Calculated properties

AsInMn (space group P4/nmm) was studied in r2SCAN meta-GGA, where its total magnetic moment equals 0.00 μB per formula unit.